Computed values

Task: estimate the r2SCAN with spin–orbit coupling result for ZrNi5 (Cmmm).
Answer: spin magnetisation 0.18 T

Q: What does r2SCAN with spin–orbit coupling give for NaLiCr₂Se₄ (Imma)?
A: The spin magnetisation is 0.45 T.

Task: estimate the r2SCAN with spin–orbit coupling result for CaMnNiAs2 (I-4m2).
Answer: spin magnetisation 0.45 T

Task: estimate the r2SCAN with spin–orbit coupling result for MnRh₂Cu (P4/mmm).
Answer: spin magnetisation 0.94 T

Task: estimate the r2SCAN with spin–orbit coupling result for Y₃Fe₇Cu₂ (R3̄m).
Answer: spin magnetisation 0.93 T

Task: estimate the r2SCAN with spin–orbit coupling result for Nb₂Co₃Ni₃ (Pmmm).
Answer: spin magnetisation 0.09 T

Q: What does r2SCAN with spin–orbit coupling give for Pd2PtAu (R-3m)?
A: The spin magnetisation is 0.15 T.

Task: estimate the r2SCAN with spin–orbit coupling result for Co₄Ni₅ (I4/m).
Answer: spin magnetisation 1.31 T

Task: estimate the r2SCAN with spin–orbit coupling result for MnNi₂Pt (P4/mmm).
Answer: spin magnetisation 1.26 T

Q: What does r2SCAN with spin–orbit coupling give for MnCoB (Pmma)?
A: The spin magnetisation is 1.65 T.

Q: What does r2SCAN with spin–orbit coupling give for WCrNi₁₄ (P4/mmm)?
A: The spin magnetisation is 0.18 T.

Task: estimate the r2SCAN with spin–orbit coupling result for Rb₂MnSe₃ (Cmcm).
Answer: spin magnetisation 0.19 T

Task: estimate the r2SCAN with spin–orbit coupling result for Cr₂Co₃Ir₃ (Pm).
Answer: spin magnetisation 0.16 T

Q: What does r2SCAN with spin–orbit coupling give for Ni₅Pd₅Pt₂ (C2/m)?
A: The spin magnetisation is 0.50 T.

Q: What does r2SCAN with spin–orbit coupling give for CoPt₂ (Cm)?
A: The spin magnetisation is 0.78 T.

Task: estimate the r2SCAN with spin–orbit coupling result for BaMnGe₂Cl₈ (P1̄).
Answer: spin magnetisation 0.18 T

Q: What does r2SCAN with spin–orbit coupling give for MnNi₂Pd₆ (C2/m)?
A: The spin magnetisation is 0.71 T.

Task: estimate the r2SCAN with spin–orbit coupling result for CoNiPd₆ (P4/mmm).
Answer: spin magnetisation 0.53 T

Task: estimate the r2SCAN with spin–orbit coupling result for Co₂Ni₉Ga (P4/mmm).
Answer: spin magnetisation 0.87 T

Q: What does r2SCAN with spin–orbit coupling give for Ni₂Pd₈Al (C2/m)?
A: The spin magnetisation is 0.25 T.

Task: estimate the r2SCAN with spin–orbit coupling result for Pd₁₂Pt₃Cu (P4/mmm).
Answer: spin magnetisation 0.24 T

Q: What does r2SCAN with spin–orbit coupling give for CrFe₅Pt₆ (Cmmm)?
A: The spin magnetisation is 1.00 T.

Task: estimate the r2SCAN with spin–orbit coupling result for La₂Mg₄CoPd (Amm2).
Answer: spin magnetisation 0.08 T

Task: estimate the r2SCAN with spin–orbit coupling result for Ti4Fe3Ni (Pmmm).
Answer: spin magnetisation 0.16 T